DFT results

| compound | space group | theory | result |
|---|---|---|---|
| Tl4WO5 | I4 | r²SCAN | volume of the conventional unit cell 364.6 Å³; number of atoms in the cell 20 |
| La2Ni3PdZn3Ge3 | P3m1 | PET-OMat-S (machine-learned potential) | volume of the conventional unit cell 207.6 Å³; number of formula units Z 1 |